DFT results

Rh2VTa [P4/mmm] by DFT-r2SCAN → elastic constant (C11) 297 GPa, elastic constant (C12) 192 GPa, elastic constant (C13) 186 GPa, elastic constant (C33) 399 GPa, elastic constant (C44) 125 GPa, elastic constant (C66) 165 GPa
pyrite-type PdSb2 by DFT-r2SCAN → phonon energy below which half of the resistivity at 77 K lies 11 meV
Hf4RhAl [I422] by DFT-r2SCAN → volume 19.5 Å³/atom
Zn2CuMg3 [Cmcm] by DFT-r2SCAN → states at the Fermi level per eV per atom of its element (Cu 3d) 0.053, states at the Fermi level per eV per atom of its element (Zn 3d) 0.005
InSc4GeC2 [P-6m2] by DFT-r2SCAN → lattice constant a 3.333 Å, lattice constant c 14.64 Å, density 4.614 g/cm³, mean distance to the nearest neighbour 2.487 Å
ZnHg2Cd3S6 [P3m1] by DFT-PBEsol → shear modulus (Hill average) 17.89 GPa, Young's modulus (Hill average) 49.02 GPa, elastic constant C11 84.81 GPa, elastic constant C12 51.53 GPa
Fe6MoTaHf [I41md] by DFT-r2SCAN → net moment 1.52 μB/atom
amorphous Si74C20N6 at 2.515 g/cm³ by DFT-r2SCAN (remark: a learned potential made the glass) → static dielectric constant 18.074
Ba2CdAs2 [Cmc21] by r2SCAN with spin–orbit coupling (remark: The undoped crystal's own electrons and holes change the coefficient by 10 μV/K or more up to 10¹⁸ per cm³ at 900 K, and the second set's often at heavier doping and lower temperature too. Those values hang on the gap, and on giving electrons and holes the same relaxation time. r2SCAN usually makes a gap too narrow. HSE06 gives these bands a gap of 1.03 eV) → undoped Seebeck coefficient (a, 900 K) -61 μV/K, undoped Seebeck coefficient (b, 600 K) -474 μV/K, undoped Seebeck coefficient (b, 900 K) -317 μV/K, undoped Seebeck coefficient (c, 600 K) -544 μV/K, undoped Seebeck coefficient (c, 900 K) -378 μV/K
Al2Ni5La [I4/mmm] by DFT-r2SCAN → computed band gap 0.00 eV
InCoSc2C [P4/mmm] by DFT-r2SCAN → colour CIELAB (L*) 76, colour CIELAB (a*) -1, colour CIELAB (b*) 3, colour CIELAB (C*) 4
BeCs3F5 [I4/mcm] by DFT-r2SCAN → bulk over shear modulus 2.29, longitudinal sound speed 3.11 km/s, transverse sound speed 1.63 km/s, mean sound speed 1.83 km/s, Debye temperature 199 K, minimum lattice thermal conductivity 0.47 W/(m K)
C12H8Cl2N2Pb [C2/c] by r2SCAN+rVV10 → nearest neighbours (H–C) 1.08 Å, nearest neighbours (N–C) 1.33 Å, nearest neighbours (C–C) 1.36 Å, nearest neighbours (N–Pb) 2.52 Å, nearest neighbours (H–Cl) 2.57 Å
Tl3Br7F [Cm] by r2SCAN+rVV10 → site moments (F) 0.03 μB
A-type La2O3, defect pair of an oxygen vacancy and a lanthanum vacancy (V_O–V_La) by DFT-r2SCAN (remark: the host may rearrange around v_La–v_O(0)) → metastable transition level above valence band (0/-1) 0.15 eV
Sn2GaMg8 [C2/m] by DFT-r2SCAN → colour CIELAB (L*) 87, colour CIELAB (a*) 0.00, colour CIELAB (b*) -3, colour CIELAB (C*) 3
Cr4TiSe8 [P-3m1], As substituting for Se (4-fold site), 1 in 16 by DFT-r2SCAN → substitution energy 1.35 eV
BiIn [P63/m] by r2SCAN+rVV10 → mean Bader charge (In) 0.09 e, mean Bader charge (Bi) -0.09 e
Ta3Rh2Pt3 [Immm] by DFT-r2SCAN → nearest neighbours (Ta–Rh) 2.66 Å, nearest neighbours (Pt–Pt) 2.77 Å, nearest neighbours (Ta–Pt) 2.77 Å
RuFeSi2 [Pmma] by DFT-r2SCAN → mean interband ε2 from 800 to 2500 nm 20
Zn3La4Si [P4/mmm] by DFT-r2SCAN → bulk modulus 50 GPa
K2Mo2O7 [P-1] by DFT-r2SCAN → highest polar longitudinal frequency 957 cm-1
MnZnTeO6 [P-31c], T/K = 300 by r2SCAN+U → lattice thermal conductivity (a) 10 W/(m K), lattice thermal conductivity (b) 10 W/(m K), lattice thermal conductivity (c) 5.0 W/(m K)
Rb3In3SnO8 [R-3m] by DFT-r2SCAN → mean electron mass 0.34 m_e
Al9La2Ca [R-3m] by DFT-r2SCAN → energy of formation -0.35 eV/atom
HfCu2Te2Se [C2/m], iron substituting for hafnium (Fe_Hf), growth conditions giving the lowest defect formation energy by r2SCAN with HSE06 band edges (remark: further charges may be stable) → formation energy with Fermi level at valence band top (charge -1) 1.08 eV, formation energy with Fermi level at valence band top (charge -2) 1.87 eV, formation energy with Fermi level at valence band top (charge -3) 3.49 eV
ordered In0.75Ga0.25P0.75As0.25 [P3m1] by MACE-MPA-0 (machine-learned potential) → volume 26.0 Å³/atom
Ir2HoSi2 [P4/nmm], (001) surface, terminated by a half-occupied layer of Ho, with Ir beneath and, on the other side, terminated by a half-occupied layer of Ho, with Si beneath by DFT-r2SCAN → mean surface energy 2.00 J/m², mean tensile surface stress averaged over directions 1.6 N/m
In3Ca [Pm-3m] by revTPSS → energy of formation -0.36 eV/atom
Ir9RuW2 [P4/mmm] by DFT-r2SCAN → energy of formation -0.20 eV/atom
AuPd3Mg2 [Cmmm] by DFT-r2SCAN → mean Bader charge (Mg) 1.60 e, mean Bader charge (Pd) -0.85 e, mean Bader charge (Au) -0.66 e
Ru2Ge3 [Pbcn] by DFT-r2SCAN → shear modulus 105 GPa, Young's modulus 264 GPa, Poisson ratio 0.26, density 9.19 g/cm³, hydrostatic bulk modulus 185 GPa, universal anisotropy index 0.06; vs measured: density = 9.23 g/cm³ (orthorhombic Ru2Ge3 type, X-ray density)